When orthorhombic Au2RuReNb2 in Pmma is calculated with GGA-PBEsol, the magnetic moment per formula unit is 0.00 μB.